Calculated properties

When boron-carbon-nitrogen-hydrogen glass (43 at.% B, 26 at.% C, 9 at.% N and 22 at.% H, 2.333 g/cc) is calculated with r2SCAN (remark: a learned potential made the glass), the static dielectric constant is 9.698. When In0.36Al0.27Si0.23Sn0.14O1.69 glass is calculated with r2SCAN (remark: a learned potential made the glass), the static dielectric constant is 9.813. When hafnium zirconium oxide glass (Zr/(Hf+Zr) = 0.18) is calculated with r2SCAN (remark: a learned potential made the glass), the static dielectric constant is 21.457. When amorphous Si77Al12P11 oxide is calculated with r2SCAN (remark: a learned potential made the glass), the static dielectric constant is 3.930. When La0.6Al0.21Hf0.19O1.59 glass is calculated with r2SCAN (remark: a learned potential made the glass), the static dielectric constant is 22.045. We ran r2SCAN on Ti0.75Ge0.15Pb0.1O1.9 glass (remark: a learned potential made the glass) and found that its static dielectric constant is 25.085. When silicon aluminum yttrium oxynitride glass (Al/(Si+Al+Y) = 0.3, Y/(Si+Al+Y) = 0.24, N/(N+O) = 0.3) is calculated with r2SCAN (remark: a learned potential made the glass), the static dielectric constant is 9.88. We ran r2SCAN on B0.63Si0.37O1.69 glass (remark: a learned potential made the glass) and found that its static dielectric constant is 3.825. When Zn0.74In0.16W0.1O1.28 glass is calculated with r2SCAN (remark: a learned potential made the glass), the static dielectric constant is 15.866. We ran r2SCAN on Si0.22Zr0.18Zn0.06Te0.54O1.94 glass (remark: a learned potential made the glass) and found that its static dielectric constant is 14.460. When boron silicon oxynitride glass (Si/(B+Si) = 0.48, N/(N+O) = 0.41) is calculated with r2SCAN (remark: a learned potential made the glass), the static dielectric constant is 4.937. When Sn0.56In0.34Si0.1O1.83 glass is calculated with r2SCAN (remark: a learned potential made the glass), the static dielectric constant is 13.6.